Simulation summary

Lu₂BiTe (R-3m, No. 166) | hybrid DFT (HSE06) | density of states within about 0.2 eV of the Fermi level 0.357 states/eV per atom | mean Fermi velocity 6.997 10⁵ m/s
VNbMoP₃ (R3, No. 146), +0.8% biaxial strain in the (0001) plane | DFT-PBEsol | density of states within about 0.2 eV of the Fermi level 0.484 states/eV per atom | energy relative to the unstrained cell 1.400 meV/atom | mean in-plane stress, positive in tension 2.133 GPa
(110)-oriented MgRuCoGe surface (F-43m, No. 216), 6.3 Å film | PBEsol+SOC | density of states within about 0.2 eV of the Fermi level 1.129 states/eV per atom | largest spin moment on one atom 0.854 μB | largest orbital moment on one atom, in size 0.111 μB
ScZrN (P3m1) | hybrid DFT (HSE06) | density of states within about 0.2 eV of the Fermi level 0.480 states/eV per atom | mean Fermi velocity 3.276 10⁵ m/s | elastic constant C11 298.3 GPa | elastic constant C12 58.87 GPa | elastic constant C13 54.68 GPa | elastic constant C33 246.9 GPa
(111)-oriented Mg₆Ga₂N surface (Fm-3m, No. 225), 19.8 Å film | MS-PBEl | density of states within about 0.2 eV of the Fermi level 0.393 states/eV per atom
Ga₂NAs (P3m1, No. 156), +1% biaxial strain in the (0001) plane, other dimensions held | HISS | density of states within about 0.2 eV of the Fermi level 0.066 states/eV per atom | energy relative to the unstrained cell 2.649 meV/atom | mean in-plane stress, positive in tension 2.542 GPa
MgY₂ (I4/mmm, No. 139), +1.5% biaxial strain in the (100) plane | mTASK | density of states within about 0.2 eV of the Fermi level 0.845 states/eV per atom | mean Fermi velocity 3.092 10⁵ m/s
ScH3 (R-3c), at 10 GPa | WC | density of states within about 0.2 eV of the Fermi level 0.084 states/eV per atom
Ir2Ni2Ge3Si (Pm), -1.5% biaxial strain in the (010) plane | DFT-PBEsol | density of states within about 0.2 eV of the Fermi level 0.286 states/eV per atom | energy relative to the unstrained cell 4.694 meV/atom | mean in-plane stress, positive in tension -3.445 GPa
LaZr₂Ga₂ (I4/mmm, No. 139) | r2SCAN+SOC | density of states within about 0.2 eV of the Fermi level 1.188 states/eV per atom
SrAuAs (P-6m2), on the lattice of SrAuP | SCAN | density of states within about 0.2 eV of the Fermi level 0.191 states/eV per atom
W5Mo3 (P4/mmm) | r2SCAN+SOC | density of states within about 0.2 eV of the Fermi level 0.446 states/eV per atom
CaAgSn₂ (P4/nmm, No. 129), on the lattice of CaAgBi2 | vdW-DF-cx | density of states within about 0.2 eV of the Fermi level 0.521 states/eV per atom
HfNbCoGe₂ (C2/m, No. 12), +2% biaxial strain in the (001) plane, other dimensions held | DFT-PBEsol | density of states within about 0.2 eV of the Fermi level 0.589 states/eV per atom | energy relative to the unstrained cell 15.04 meV/atom | mean in-plane stress, positive in tension 7.627 GPa
Y₃PdAg₂ (P4/mmm, No. 123) | DFT (r2SCAN) | density of states within about 0.2 eV of the Fermi level 0.673 states/eV per atom | Drude plasma energy (mean over directions) 5.241 eV | Drude plasma energy (in the basal plane) 5.370 eV | Drude plasma energy (along c) 4.973 eV | resistivity times mean free path, ρλ (mean over directions) 11.11 10⁻¹⁶ Ω m² | resistivity times mean free path, ρλ (in the basal plane) 10.55 10⁻¹⁶ Ω m²
Ti₃V₂N₄ (C2/m, No. 12), at 12 GPa | DFT (r2SCAN) | density of states within about 0.2 eV of the Fermi level 0.253 states/eV per atom
MgYPt₂ (P4/mmm, No. 123) | LDA+SOC | density of states within about 0.2 eV of the Fermi level 0.349 states/eV per atom | mean Fermi velocity 6.137 10⁵ m/s
Nb₃VN₅ (Cm, No. 8) | TM | density of states within about 0.2 eV of the Fermi level 0.323 states/eV per atom
In₂NP (P4/nmm, No. 129), at 2 GPa | hybrid DFT (HSE06) | density of states within about 0.2 eV of the Fermi level 0.071 states/eV per atom
TiTa₂Al₂ (P4/mbm, No. 127) | WC | density of states within about 0.2 eV of the Fermi level 0.679 states/eV per atom
Cu₄Sb (I4/m, No. 87) | SOGGA | density of states within about 0.2 eV of the Fermi level 0.288 states/eV per atom
Hf₄NbC₄ (I4/m, No. 87), -1% biaxial strain in the (001) plane | DFT (LDA) | density of states within about 0.2 eV of the Fermi level 0.446 states/eV per atom
Pb2ZnSnSe4 (R-3m) | DFT-PBEsol | density of states within about 0.2 eV of the Fermi level 0.047 states/eV per atom | shear modulus (Hill average) 15.17 GPa | Young's modulus (Hill average) 41.92 GPa | elastic constant C11 71.31 GPa | elastic constant C12 55.47 GPa | elastic constant C13 48.41 GPa
V₆Pd₂CuAu (Amm2, No. 38) | DFT (r2SCAN) | density of states within about 0.2 eV of the Fermi level 0.806 states/eV per atom